DFT results

K2MoOCl5 (potassium oxopentachloromolybdate(V)) (space group Pnma) | r2SCAN+U+rVV10 | conventional cell volume (Z = 4): 875.2 Å³